Computed values

r2SCAN predicts that Th₂Au₃Ga (Pmm2) has a V_zz(Ga) of 6.21 ×10²¹ V/m², an EFG asymmetry parameter η at the Ga site of 0.16, an absolute value of the nuclear quadrupole coupling constant of gallium of 25.7 MHz and a maximum gallium nuclear quadrupole resonance (NQR) frequency of 12.9 MHz.

r2SCAN predicts that Ba₂CaPt₇B₂ (R3̄m) has an unscreened Drude plasma energy of 2.86 eV, a lowest of the three principal unscreened plasma energies of 2.08 eV, a lowest plasmon frequency of 23.21 eV, a plasmonic figure of merit −ε′/ε″ at 633 nm of 0.28, a solar energy absorption of an opaque layer of 43 % and a VLT (10 nm film) of 31 %.

HSE06 + spin-orbit coupling predicts that hole carriers in X1-Y₂SiO₅ has a highest power factor normalised by the relaxation time at 300 K of 11 ×10¹⁰ W/(m K² s), a highest power factor normalised by the relaxation time at 600 K of 12 ×10¹⁰ W/(m K² s) and a highest power factor normalised by the relaxation time at 900 K of 11 ×10¹⁰ W/(m K² s).

r2SCAN predicts that MgZrAu₂Ga₂ (P6̄m2) has a plasma energy of 4.45 eV, a Fermi-surface rms average of v_F of 7.24 ×10⁵ m/s, a ρλ of 19.3 ×10⁻¹⁶ Ω m², a ħω_p,min of 4.37 eV, a largest intraband plasma frequency of 4.48 eV and a resistivity scaling figure of merit ρλ for the best axis of 16.9 ×10⁻¹⁶ Ω m².